crystal; symmetry; system; theory; remark; result
Ca2LaNbO6; R3; +1% biaxial strain in the (0001) plane; r2SCAN; -; "min. optical phonon freq. at Γ (imag. as negative) 131.0 cm^-1; mean high-frequency relative permittivity 4.152; static refractive index n(0) averaged over directions 2.038; birefringence Δn (n_e − n_o) -0.059"
Cs2LiBiO3; Pnma; -; HSE06; -; net magnetic moment μ 0.00 Bohr magnetons per atom
tetragonal VCo₂Al₃; P4/mmm, no. 123; -; r2SCAN; -; resistivity–mean free path product along the worst axis 38.0 ×10⁻¹⁶ Ω m²
monoclinic Na₃Pm₂YSe₆; C2/m, no. 12; -; HSE06; 4f levels left out; theoretical energy gap 2.57 eV
film of Zr (0001) on BaMg₂As₂ (0001); -; -; r²SCAN+rVV10; -; "minimum interfacial distance 2.88 Å; interfacial dipole 1.61 eV"
tetragonal TaNbMo; I4mm, no. 107; -; r2SCAN; -; resistivity–mean free path product along the worst axis 11.0 ×10⁻¹⁶ Ω m²
tetragonal Zr₃SiO₈; I4̄2m, no. 121; -; r2SCAN; -; average volume per atom 10.7 Å3/atom
monoclinic Mn₂Ni₂GaAs; P2₁/m, no. 11; -; r2SCAN; -; average volume per atom 13.6 Å3/atom
cubic CaPdAu₄; F4̄3m, no. 216; -; r2SCAN; -; "shear modulus of elasticity 38.4 GPa; modulus of elasticity 104 GPa; Poisson's ratio 0.35; mass density 13.4 g/cc; modulus of hydrostatic compression 115 GPa; A_U 0.36"
orthorhombic AgRhGeS₄; Imma, no. 74; with the lattice vectors of AgRhSnS₄; GW (G₀W₀@r²SCAN); -; theoretical energy gap 1.30 eV
SrLa2O4; Fd-3m; -; phonons at Γ and the response to a field (r²SCAN); -; "AMSET input static dielectric constant ε_0 16.8; effective phonon energy for polar optical scattering 59 meV"
rhombohedral BaSr₂Pt₉; R3̄m, no. 166; -; r2SCAN; -; DOS at the Fermi level (SOC included) 0.51 per eV per atom
KTlPdBr6; C2; -; r²SCAN+rVV10; -; average volume per atom 32.6 Å3/atom
cubic Ta₃Ni₂Si; Fd3̄m, no. 227; -; r2SCAN; -; "electric field gradient (EFG) V_zz at tantalum nuclei -22.7 ×10²¹ V/m²; EFG asymmetry (Ta) 0.04; Ta quadrupolar coupling constant C_Q (absolute value) 1743 MHz; maximum tantalum nuclear quadrupole resonance (NQR) frequency 373 MHz; electric field gradient (EFG) V_zz at nickel nuclei -0.85 ×10²¹ V/m²; EFG asymmetry (Ni) 0.00"
CrGa2; P6/mmm; -; RPA@PBEsol; doubtful: it includes the strain energy of another functional's geometry; enthalpy of formation 0.14 eV atom⁻¹
CdZnTe2; Pmm2; +2% biaxial strain in the (001) plane, other dimensions held; HSE06; -; min. optical phonon freq. at Γ (imag. as negative) 30.56 cm^-1
hexagonal Ba₃AcIr₂O₉; P6₃/mmc, no. 194; -; r2SCAN; -; "barium 5p occupation number per atom 5.9; centroid of the occupied Ba 5p PDOS (E_F = 0) -12.40 eV; actinium 6d occupation number per atom 1.3; centroid of the occupied Ac 6d PDOS (E_F = 0) -3.40 eV; actinium 5f occupation number per atom 0.6; centroid of the occupied Ac 5f PDOS (E_F = 0) -2.79 eV"
rhombohedral Ca₄Zn₃Ga; R3̄m, no. 166; -; r2SCAN; -; "bare Drude plasma energy 5.70 eV; energy of the lowest plasmon mode 11.87 eV; −Re(ε)/Im(ε) at a wavelength of 633 nm 0.47; α_s (opaque sample) 32 %; daylight transmittance of a 10 nm film 36 %; energy width ΔE of the hyperbolic window 0.00 eV"
PbFCl-type PbIF; -; -; HSE06; -; "clamped-ion dielectric permittivity ε(∞) 5.29; optical index n 2.30; optical anisotropy Δn 0.364; normal-incidence reflectivity from ε_∞ 0.155; electronic part of the polarisability (α_el) 11.1 Å³ per formula unit"
orthorhombic TaAl₂; Pnma, no. 62; -; r2SCAN; -; enthalpy of formation -0.32 eV atom⁻¹
tetragonal YPt₆Zn; P4/mmm, no. 123; -; r2SCAN; -; "shortest Pt–Pt bond length 2.73 Å; shortest Pt–Zn distance 2.73 Å; shortest Y–Pt distance 2.84 Å"
Zr₀.₁₀₃Ti₀.₈₉₇S₂; P3̄m1, no. 164; random-alloy phase; r²SCAN+rVV10; -; "heat of mixing 7.5 meV atom⁻¹; regular-solution interaction parameter 0.244 eV per shared site; mass density 3.28 g/cc; relative excess volume V^E/V_Vegard 0.1 %"
cubic Mg₂AlTaO₆; Fm3̄m, no. 225; -; r2SCAN; -; "min. optical phonon freq. at Γ (imag. as negative) -321.1 cm^-1; mean high-frequency relative permittivity 3.977; static refractive index n(0) averaged over directions 1.994; birefringence Δn (n_e − n_o) 0.000"
film of IrO₂ (100) on AgInTe₂ (110); -; -; r²SCAN+rVV10; -; "minimum interfacial distance 2.17 Å; interfacial dipole 0.96 eV"
tetragonal SrNiGe₃; I4mm, no. 107; -; r2SCAN; -; electron-phonon resistivity at 300 K 20.0 micro-ohm cm
Hf₃Ti/a-Al₂O₃; -; -; r2SCAN; a learned potential made the glass; "Φ_m,vac (separated metal slab) 3.49 eV; rigid work of separation 4.33 J/m2"
monoclinic SrGe₃S₄; Pm, no. 6; -; r2SCAN; -; energy separation between the two highest valence bands 0.02 eV
Im-3m Nb(110) on C2/c Y2SiO5(20-1); -; -; r²SCAN+rVV10; this method failed a lab check: work of separation; work of separation (WoS) 1.66 J/m2
calcite-type GaBO₃; R3̄c, no. 167; -; r2SCAN; -; "strongest infrared line wavenumber 1249 cm^-1; integrated molar absorption coefficient of the strongest IR band 2542 km/mol; summed IR intensity ΣI_IR 4253 km/mol; highest LO frequency of the IR-active modes 1421 cm^-1"
monoclinic Y₂C₃N₆; C2/m, no. 12; +2.4% (001) biaxial strain, out-of-plane dimension fixed; r2SCAN; -; CBM effective mass 0.80 m_e
orthorhombic Y₃Co₂Sn₃; Cmcm, no. 63; -; r2SCAN; -; DOS at the Fermi level (SOC included) 0.51 per eV per atom
orthorhombic Sc₃AsO₇; C222₁, no. 20; -; r2SCAN; signs depend on the cell's orientation; "r63 (ionic) -1.46 pm/V; r52 (ionic) -0.09 pm/V; r41 (ionic) 0.05 pm/V"